DFT results

Crystal	Space group	Case	Theory	Ratio of the lowest phonon gap's upper edge to its lower (1 if there is no gap) by r2SCAN	Zero-point energy by r2SCAN [meV per atom]	Vibrational entropy at 298 K by r2SCAN [J/(mol K)]	Mean frequency of Te's vibrations by r2SCAN [cm⁻¹]	Mean force constant of Te by r2SCAN [N/m]	Root-mean-square displacement of Te along one axis at 0 K by r2SCAN [Å]
AgTmTe2	P3m1	element: Te	r2SCAN+rVV10, harmonic	1	17.4	194.0	107	98	0.041